r2SCAN, at 300 K with vibrations run on Sr₂InOsO₆ (space group P2₁/c) finished: equilibrium volume at room temperature (r2SCAN + phonons) = 13.27 A^3/atom
r2SCAN, at 300 K with vibrations run on La₈NiRh₅ (space group I4̄) finished: equilibrium volume at room temperature (r2SCAN + phonons) = 26.14 A^3/atom